Compound, Space group, Case, Theory, Remark, Result
low quartz (silicon(IV) oxide), -, (C_O + C_O) complex, HSE06, -, transition level above valence band (0/-1) 5.92 eV; transition level below conduction band (0/-1) 1.86 eV
spinel zinc indate, "Fd-3m, No. 227", V_Zn defect, r2SCAN with HSE06 band edges, -, transition level above valence band (-1/-2) 1.51 eV; transition level below conduction band (-1/-2) 1.44 eV
AlGaAg2Te4, "I-4, No. 82", Si_Ga defect, HSE06, further charges may be stable, transition level above valence band (+1/-1) 1.32 eV; transition level below conduction band (+1/-1) 0.32 eV
lithium metagermanate, "Cmc21, No. 36", Nd_Li defect, HSE06, further charges may be stable; 4f levels left out, transition level above valence band (+2/0) 3.92 eV; transition level below conduction band (+2/0) 1.75 eV
BaCuSeF, P4/nmm, O on F's site, r2SCAN with HSE06 band edges, -, transition level above valence band (0/-1) 0.10 eV; transition level below conduction band (0/-1) 2.45 eV
cubic perovskite barium zirconium oxide, -, V_Ba defect, r2SCAN with HSE06 band edges, -, transition level above valence band (+2/+1) 0.13 eV; transition level below conduction band (+2/+1) 4.55 eV; transition level above valence band (-1/-2) 0.51 eV; transition level below conduction band (-1/-2) 4.17 eV
Mo3Mg2O8, "P63mc, No. 186", "V_Mg defect, Wyckoff position 2b at (1/3, 2/3, 0)", HSE06, -, transition level above valence band (-1/-2) 1.39 eV; transition level below conduction band (-1/-2) 1.59 eV